Compound; Symmetry; Method; ε′(633 nm); Imaginary permittivity ε″ at 633 nm
tetragonal IrLaGeP; #129; r2SCAN meta-GGA; 15; 9.6
tetragonal Sn₄PtNi₃Ca₂; #115; r2SCAN meta-GGA; -6.9; 11